Calculated properties

Crystal & Space group & System & Functional & Remark & Result \\
\hline
SnZn2Se4 & #82 & Sn-site vacancy & r2SCAN+rVV10 with HSE06 band edges & further charges may be stable & ZPL energy for hole capture by the 0 charge state 1.03 eV; Franck–Condon relaxation energy on hole trapping by the 0 charge state 0.45 eV; emission peak energy for radiative hole capture in charge state 0 0.57 eV; FWHM at 300 K of the luminescence from hole capture by a centre of charge 0 0.37 eV \\
rutile magnesium difluoride & #136 & Zn replacing Mg & r2SCAN with HSE06 band edges & - & 0–0 transition energy for electron capture starting from charge state +1 7.32 eV; Franck–Condon shift for electron capture at charge +1 1.76 eV; average phonon energy ⟨ħω⟩ for electron trapping at a defect of charge +1 67 meV; S (Huang–Rhys, lower bound) for e⁻ capture at q = +1 26.4; classical electron capture barrier for charge state +1 4.37 eV; peak emission energy E_em for electron capture at charge +1 (if radiative) 5.55 eV \\
CdI2-type nickel(IV) oxide & - & Ni-site vacancy & r2SCAN+rVV10 with HSE06 band edges & further charges may be stable & ZPL energy for hole capture by the 0 charge state 1.37 eV; Franck–Condon relaxation energy on hole trapping by the 0 charge state 0.17 eV; average phonon energy for hole capture in charge state 0 52 meV; lower limit of the Huang-Rhys parameter for hole capture at q = 0 3.2; crossing-point barrier for nonradiative multiphonon hole capture by the center in charge state 0 2.17 eV; emission peak energy for radiative hole capture in charge state 0 1.20 eV \\
alpha-germanium(II) telluride & #160 & Ni replacing Ge & r2SCAN+rVV10 with HSE06 band edges & - & ZPL energy for hole capture by the -1 charge state 0.40 eV \\
HgAg2GeS4 & #7 & Ge-on-Hg antisite defect & r2SCAN with HSE06 band edges & further charges may be stable & ZPL energy for hole capture by the 0 charge state 0.80 eV; Franck–Condon relaxation energy on hole trapping by the 0 charge state 0.37 eV; average phonon energy for hole capture in charge state 0 26 meV; lower limit of the Huang-Rhys parameter for hole capture at q = 0 14.2; crossing-point barrier for nonradiative multiphonon hole capture by the center in charge state 0 0.12 eV; emission peak energy for radiative hole capture in charge state 0 0.43 eV \\
ZnMg2N2 & #139 & Mg-site vacancy & r2SCAN with HSE06 band edges & - & 0–0 transition energy for electron capture starting from charge state +2 0.89 eV; Franck–Condon shift for electron capture at charge +2 0.59 eV \\
orthorhombic perovskite GaYO3 & - & Y-site vacancy & r2SCAN with HSE06 band edges & - & 0–0 transition energy for electron capture starting from charge state -2 3.72 eV; Franck–Condon shift for electron capture at charge -2 1.16 eV; average phonon energy ⟨ħω⟩ for electron trapping at a defect of charge -2 53 meV; S (Huang–Rhys, lower bound) for e⁻ capture at q = -2 22.0; classical electron capture barrier for charge state -2 1.41 eV; peak emission energy E_em for electron capture at charge -2 (if radiative) 2.56 eV \\
SiSe2 (silicon(IV) selenide) & #14 & Se-on-Si antisite defect, crystallographic site 4e, x/a = 0.34, y/b = 0.15, z/c = 0.72 & r2SCAN+rVV10 with HSE06 band edges & - & ZPL energy for hole capture by the -1 charge state 1.99 eV; Franck–Condon relaxation energy on hole trapping by the -1 charge state 0.70 eV; average phonon energy for hole capture in charge state -1 19 meV; lower limit of the Huang-Rhys parameter for hole capture at q = -1 36.3; crossing-point barrier for nonradiative multiphonon hole capture by the center in charge state -1 0.60 eV; emission peak energy for radiative hole capture in charge state -1 1.29 eV \\
Y2Mo3O12 & P-421m & O vacancy, site 8f at 0.04 0.81 0.1 & r2SCAN with HSE06 band edges & further charges may be stable & ZPL energy for hole capture by the +1 charge state 3.32 eV; Franck–Condon relaxation energy on hole trapping by the +1 charge state 1.17 eV; average phonon energy for hole capture in charge state +1 73 meV; lower limit of the Huang-Rhys parameter for hole capture at q = +1 16.1; crossing-point barrier for nonradiative multiphonon hole capture by the center in charge state +1 0.98 eV; emission peak energy for radiative hole capture in charge state +1 2.15 eV \\
SnCsSe3 & #2 & P replacing Se, 2i site at (0.19, 0.62, 0.61) & r2SCAN+rVV10 with HSE06 band edges & - & ZPL energy for hole capture by the -1 charge state 1.39 eV; Franck–Condon relaxation energy on hole trapping by the -1 charge state 0.38 eV; average phonon energy for hole capture in charge state -1 25 meV; lower limit of the Huang-Rhys parameter for hole capture at q = -1 15.6; crossing-point barrier for nonradiative multiphonon hole capture by the center in charge state -1 0.65 eV; emission peak energy for radiative hole capture in charge state -1 1.00 eV \\
Tb3ONSe2 & #12 & vanadium replacing Tb, 4i site at (0.39, 0, 0.06) & r2SCAN with HSE06 band edges & further charges may be stable & 0–0 transition energy for electron capture starting from charge state +2 1.75 eV; Franck–Condon shift for electron capture at charge +2 0.85 eV; average phonon energy ⟨ħω⟩ for electron trapping at a defect of charge +2 70 meV; S (Huang–Rhys, lower bound) for e⁻ capture at q = +2 12.2; peak emission energy E_em for electron capture at charge +2 (if radiative) 0.90 eV \\
WZnO3F2 & #63 & F-site vacancy & r2SCAN with HSE06 band edges & further charges may be stable & ZPL energy for hole capture by the 0 charge state 4.43 eV; Franck–Condon relaxation energy on hole trapping by the 0 charge state 1.03 eV; average phonon energy for hole capture in charge state 0 88 meV; crossing-point barrier for nonradiative multiphonon hole capture by the center in charge state 0 2.80 eV; emission peak energy for radiative hole capture in charge state 0 3.40 eV; FWHM at 300 K of the luminescence from hole capture by a centre of charge 0 0.73 eV \\
Ba2Sc2(B2O5)(BO3)2 & C2/c & N on O's site, site 4e at 0 0.58 0.25 & r2SCAN with HSE06 band edges & - & 0–0 transition energy for electron capture starting from charge state 0 3.20 eV; Franck–Condon shift for electron capture at charge 0 1.20 eV; average phonon energy ⟨ħω⟩ for electron trapping at a defect of charge 0 96 meV; classical electron capture barrier for charge state 0 0.84 eV; peak emission energy E_em for electron capture at charge 0 (if radiative) 2.01 eV; emission bandwidth at 300 K for electron capture by a center of charge 0 0.82 eV \\
zinc orthosilicate-III & - & Zn-site vacancy & r2SCAN with HSE06 band edges & - & 0–0 transition energy for electron capture starting from charge state -1 2.34 eV; Franck–Condon shift for electron capture at charge -1 1.19 eV; average phonon energy ⟨ħω⟩ for electron trapping at a defect of charge -1 75 meV; S (Huang–Rhys, lower bound) for e⁻ capture at q = -1 15.9; classical electron capture barrier for charge state -1 0.28 eV; peak emission energy E_em for electron capture at charge -1 (if radiative) 1.15 eV \\
Mo4La3O16F & #2 & Mo-on-La antisite defect, 2i site at (0.28, 0.66, 0.11) & r2SCAN with HSE06 band edges & - & ZPL energy for hole capture by the +1 charge state 2.69 eV; Franck–Condon relaxation energy on hole trapping by the +1 charge state 1.14 eV; emission peak energy for radiative hole capture in charge state +1 1.56 eV; FWHM at 300 K of the luminescence from hole capture by a centre of charge +1 0.71 eV \\
Ba4NaSb3O12 & #229 & K replacing Ba & r2SCAN with HSE06 band edges & further charges may be stable & 0–0 transition energy for electron capture starting from charge state 0 2.88 eV; Franck–Condon shift for electron capture at charge 0 0.98 eV; average phonon energy ⟨ħω⟩ for electron trapping at a defect of charge 0 57 meV; S (Huang–Rhys, lower bound) for e⁻ capture at q = 0 17.3; classical electron capture barrier for charge state 0 0.91 eV; peak emission energy E_em for electron capture at charge 0 (if radiative) 1.90 eV \\
TbKS2 & #166 & S self-interstitial & r2SCAN+rVV10 with HSE06 band edges & further charges may be stable & 0–0 transition energy for electron capture starting from charge state +1 2.73 eV; Franck–Condon shift for electron capture at charge +1 0.47 eV; average phonon energy ⟨ħω⟩ for electron trapping at a defect of charge +1 29 meV; S (Huang–Rhys, lower bound) for e⁻ capture at q = +1 16.3; classical electron capture barrier for charge state +1 2.69 eV; peak emission energy E_em for electron capture at charge +1 (if radiative) 2.26 eV \\
Ga4CdAs4Se & #160 & Ga-site vacancy, 3a position with (x, y, z) = (0, 0, 0.2) & r2SCAN with HSE06 band edges & further charges may be stable & ZPL energy for hole capture by the 0 charge state 0.65 eV; Franck–Condon relaxation energy on hole trapping by the 0 charge state 0.51 eV; average phonon energy for hole capture in charge state 0 12 meV; lower limit of the Huang-Rhys parameter for hole capture at q = 0 41.9; crossing-point barrier for nonradiative multiphonon hole capture by the center in charge state 0 0.01 eV \\
hexagonal dysprosium sesquioxide & - & O-site vacancy, 1a position with (x, y, z) = (0, 0, 0) & r2SCAN with HSE06 band edges & further charges may be stable & ZPL energy for hole capture by the 0 charge state 3.77 eV; average phonon energy for hole capture in charge state 0 47 meV; emission peak energy for radiative hole capture in charge state 0 2.92 eV \\
moganite (SiO2) & C2/c & S on O's site, site 8f at 0.11 0.16 0.93 & r2SCAN with HSE06 band edges & further charges may be stable & 0–0 transition energy for electron capture starting from charge state +1 6.03 eV; Franck–Condon shift for electron capture at charge +1 1.11 eV; average phonon energy ⟨ħω⟩ for electron trapping at a defect of charge +1 84 meV; S (Huang–Rhys, lower bound) for e⁻ capture at q = +1 13.3; classical electron capture barrier for charge state +1 5.45 eV; peak emission energy E_em for electron capture at charge +1 (if radiative) 4.92 eV \\
NaPO3 (sodium metaphosphate) & #2 & N replacing O, 2i site at (0.13, 0.91, 0.24) & r2SCAN with HSE06 band edges & further charges may be stable & 0–0 transition energy for electron capture starting from charge state 0 4.60 eV; Franck–Condon shift for electron capture at charge 0 1.37 eV; average phonon energy ⟨ħω⟩ for electron trapping at a defect of charge 0 91 meV; S (Huang–Rhys, lower bound) for e⁻ capture at q = 0 15.0; classical electron capture barrier for charge state 0 1.92 eV; peak emission energy E_em for electron capture at charge 0 (if radiative) 3.24 eV \\
Li2(OH)I & Pnma & Ho on Li's site & r2SCAN with HSE06 band edges & - & ZPL energy for hole capture by the +1 charge state 3.44 eV; Franck–Condon relaxation energy on hole trapping by the +1 charge state 0.96 eV; average phonon energy for hole capture in charge state +1 35 meV; crossing-point barrier for nonradiative multiphonon hole capture by the center in charge state +1 1.61 eV; emission peak energy for radiative hole capture in charge state +1 2.48 eV; FWHM at 300 K of the luminescence from hole capture by a centre of charge +1 0.56 eV \\
SrSb2F12 & #2 & Si replacing Sb & r2SCAN+rVV10 with HSE06 band edges & further charges may be stable & 0–0 transition energy for electron capture starting from charge state 0 3.13 eV; Franck–Condon shift for electron capture at charge 0 2.30 eV; average phonon energy ⟨ħω⟩ for electron trapping at a defect of charge 0 66 meV; S (Huang–Rhys, lower bound) for e⁻ capture at q = 0 34.6; classical electron capture barrier for charge state 0 0.08 eV \\
Sr2YSbO6 & P21/c & Mn on Sb's site & r2SCAN with HSE06 band edges & - & ZPL energy for hole capture by the -2 charge state 4.27 eV; Franck–Condon relaxation energy on hole trapping by the -2 charge state 1.25 eV; average phonon energy for hole capture in charge state -2 65 meV; lower limit of the Huang-Rhys parameter for hole capture at q = -2 19.1; crossing-point barrier for nonradiative multiphonon hole capture by the center in charge state -2 1.82 eV; emission peak energy for radiative hole capture in charge state -2 3.02 eV \\